Calculated properties

Task: estimate the AM05 result for fluorite-type tin dioxide.
Answer: cell volume V (12 atoms) 131.9 Å³

Q: What does r²SCAN give for GaCu7Ni4 (space group No. 173)?
A: The cell volume V (Z = 2) is 269.5 Å³ and the volume per atom is 11.23 Å³.

Task: estimate the r2SCAN+rVV10 result for IrGa3S3 (space group No. 8).
Answer: cell volume V 252.6 Å³ and number of formula units Z 2

Q: What does r2SCAN+U give for beta-CrSr2O4?
A: The cell volume V is 823.8 Å³, the number of formula units Z is 8 and the volume per atom is 14.71 Å³.

Q: What does r2SCAN+rVV10 give for Bi2HgSe4 (space group R-3m)?
A: The cell volume V (hexagonal axes) is 573.7 Å³, the number of formula units Z is 3 and the volume per atom is 27.32 Å³.

Q: What does MACE-MPA-0 (machine-learned potential) give for La3Sb5O12 (space group I-43m)?
A: The cell volume V is 1454 Å³ and the number of formula units Z is 4.

Task: estimate the GGA-PBE result for KCa2IO6 (space group P-31m).
Answer: cell volume V 201.7 Å³ and number of formula units Z 1

Task: estimate the r²SCAN result for MoIr (space group Pm-3m).
Answer: cell volume V 30.64 Å³ and number of formula units Z 1

Q: What does PBEsol+D3(BJ) give for InAlPAs (space group R3m)?
A: The cell volume V (hexagonal axes) is 281.3 Å³ and the number of formula units Z is 3.

Task: estimate the DFT-LDA result for AlBiO3 (space group No. 160).
Answer: cell volume V (hexagonal axes) 159.7 Å³, number of atoms in the cell 15 and volume per atom 10.65 Å³

Q: What does GGA-PBE give for cubic lanthanum aluminate?
A: The cell volume V (5 atoms) is 55.34 Å³.

Q: What does GGA-PBE give for Nb2CSi (space group No. 59)?
A: The cell volume V is 114.2 Å³, the number of atoms in the cell is 8 and the volume per atom is 14.27 Å³.

Task: estimate the GGA-PBEsol result for Ag2Hg7 (space group No. 162).
Answer: cell volume V (Z = 1) 189.8 Å³

Task: estimate the GGA-PBEsol result for Al2ScYN4 (space group No. 12).
Answer: cell volume V (Z = 2) 169.1 Å³

Q: What does r²SCAN give for AlPdZr (space group No. 62)?
A: The cell volume V (Z = 4) is 211.0 Å³.

Q: What does MEAM (force field) give for FePd (iron palladium) (space group No. 166)?
A: The cell volume V (hexagonal axes, Z = 3) is 82.11 Å³.

Task: estimate the r2SCAN+U result for ZnNiGeO4 (space group P4122).
Answer: cell volume V 285.9 Å³ and number of atoms in the cell 28

Q: What does HSE give for AlRh2Ba2 (space group No. 166)?
A: The cell volume V (hexagonal axes) is 489.0 Å³ and the number of formula units Z is 3.

Task: estimate the r²SCAN result for Ge2STe (space group No. 8) (remark: doubtful: it relaxed to a cell whose proportions differ from the given one's by over 8%).
Answer: cell volume V 200.4 Å³, number of formula units Z 2 and volume per atom 25.05 Å³

Task: estimate the GGA-PBEsol result for Fe6GeSi (space group No. 123).
Answer: cell volume V 90.00 Å³ and number of formula units Z 1

Q: What does r²SCAN give for Pd2TiZr (space group No. 123)?
A: The cell volume V is 68.14 Å³ and the number of atoms in the cell is 4.

Q: What does r²SCAN give for AlOsRu6Ti6 (space group No. 148)?
A: The cell volume V (hexagonal axes) is 600.2 Å³ and the number of formula units Z is 3.

Task: estimate the GGA-PBEsol result for Ni3CoSi8 (space group No. 65).
Answer: cell volume V (Z = 2) 306.9 Å³ and volume per atom 12.79 Å³

Q: What does GGA-PBEsol give for Al4AsPSb2 (space group No. 10)?
A: The cell volume V (8 atoms) is 159.3 Å³.

Task: estimate the r²SCAN result for BaLaCu2Ge2 (space group P-3m1).
Answer: cell volume V 144.3 Å³ and number of atoms in the cell 6

Task: estimate the rev-vdW-DF2 result for Mo4Se3Te5 (space group No. 8).
Answer: cell volume V 569.5 Å³ and number of formula units Z 2

Q: What does GGA-PBEsol give for Ag2In (space group Fd-3m)?
A: The cell volume V is 465.7 Å³, the number of atoms in the cell is 24 and the volume per atom is 19.41 Å³.

Q: What does rev-vdW-DF2 give for Ni4TaZrTe6 (space group No. 6)?
A: The cell volume V (Z = 1) is 277.8 Å³ and the volume per atom is 23.15 Å³.

Q: What does PET-OMat-S (machine-learned potential) give for Cu2Zr2SiGeAs2 (space group No. 115)?
A: The cell volume V is 132.3 Å³ and the number of formula units Z is 1.

Task: estimate the r²SCAN result for GaInSb2 (space group No. 31).
Answer: cell volume V (8 atoms) 255.1 Å³

Q: What does r2SCAN+rVV10 give for AlRbTe2 (space group No. 15)?
A: The cell volume V is 2365 Å³ and the number of atoms in the cell is 64.

Q: What does DFT-LDA give for SnZnS2 (space group R3m)?
A: The cell volume V (hexagonal axes, 12 atoms) is 271.8 Å³.